orthorhombic Bi₃GaS₆ (110) [Cmc2₁], top layer S, then Bi, from the bulk band edges
functional: r²SCAN+rVV10
surface ionization potential: 6.10 eV

tetragonal K₂CdGeO₄ (100) [I4̄], 8.8 Å film
functional: r2SCAN
surface ionization potential: 5.83 eV

orthorhombic lead metaborate (110) [Pccn]
functional: r2SCAN
surface ionization potential: 5.21 eV

orthorhombic KF·2H₂O (010) [Pmc2₁], top layer FH₂, then H, from the bulk band edges
functional: r²SCAN+rVV10
surface ionization potential: 6.17 eV

trigonal Sb₃Te₂Se (0001) [P3̄m1]
functional: r²SCAN+rVV10
surface ionization potential: 4.55 eV

triclinic SrGa₂(P₂O₇)₂ (112) [P1̄], top layer half a plane of O, then O, from the bulk band edges
functional: r2SCAN
surface ionization potential: 8.25 eV

WMoO6, sheet
functional: SCAN
remark: doubtful
ionization potential: 9.12 eV

NH4CoPO4·H2O [Pmn21], (110) surface, ending in H over half a plane of H, O and O, from the bulk band edges
functional: r²SCAN+U+rVV10
surface ionization potential: 5.32 eV